First-principles data

- monoclinic CuPt<sub>2</sub>O<sub>3</sub> (P2/m), (11-2) facet: PET-MAD adsorption energy of whole H2O by a learned potential, which relaxed the structures -1.21 eV